Ni$_6$GeSi$_2$ (P-62m, No. 189) / HISS (remark: doubtful: it relaxed to a cell whose proportions differ from the given one's by over 8%) / volume 11.0 A^3/atom